Simulation summary

According to PBEsol+DMFT, vanadium monoboride (VB) in Pnma has an electronic specific-heat coefficient γ of 1.546 mJ/(mol K²).
According to DFT (r2SCAN), Ca2LaPt in Pnma has a ΔE_hull of 44 meV atom⁻¹, an atomisation energy per atom of 4.08 eV/atom, an electronic DOS g(E_F) of 0.89 per eV per atom, a bare electronic specific heat coefficient γ of 8.36 mJ/(mol K²), a crystallographic density D_x of 5.45 g/cm³ and a formation energy with SOC of -0.613 eV/atom.